DFT results

MACE-MPA-0 (machine-learned potential) gives TlSbF4 (C2, monoclinic) (biaxially strained by +1% in the (001) plane) (remark: without LO-TO splitting) a top zone-centre optical mode of 491 cm⁻¹.
r2SCAN predicts that Zn3MnS4 (I-42m, tetragonal) (remark: without LO-TO splitting) has a top zone-centre optical mode of 333 cm⁻¹.
r2SCAN gives Mg2Cr3TiS8 (R-3m, rhombohedral) (remark: without LO-TO splitting) a top zone-centre optical mode of 383 cm⁻¹.
r²SCAN+rVV10 gives hexagonal barium chloride (remark: without LO-TO splitting) a top zone-centre optical mode of 227 cm⁻¹.
PBEsol predicts that Ga2Al2PAs3 (Fmm2) (-0.75% biaxial strain in the (001) plane) (remark: without LO-TO splitting) has a top zone-centre optical mode of 415 cm⁻¹.
r²SCAN+rVV10 predicts that Ge2OF2 (C2/m, monoclinic) (remark: has imaginary modes; without LO-TO splitting) has a top zone-centre optical mode of 691 cm⁻¹.
PET-OMat-S (machine-learned potential) predicts that Rb2LiBi (Cmcm, orthorhombic) (biaxially strained by -2% in the (001) plane) (remark: without LO-TO splitting) has a top zone-centre optical mode of 400 cm⁻¹.
r2SCAN gives BaMg2Al2N4 (Cm, monoclinic) (remark: without LO-TO splitting) a top zone-centre optical mode of 737 cm⁻¹.
HSE06 predicts that L11 PtCu (R-3m) (at 6 GPa) (remark: without LO-TO splitting) has a top zone-centre optical mode of 243 cm⁻¹.
HSE06 gives SrAgPdSi2 (I-4m2, tetragonal) (remark: without LO-TO splitting) a top zone-centre optical mode of 352 cm⁻¹.
r2SCAN gives Y2Ga2AlN5 (R-3m, rhombohedral) (in the Y2Sc2AlN5 lattice) (remark: without LO-TO splitting) a top zone-centre optical mode of 629 cm⁻¹.
r2SCAN predicts that LaCuSeS (P21/c, monoclinic) (remark: without LO-TO splitting) has a top zone-centre optical mode of 287 cm⁻¹.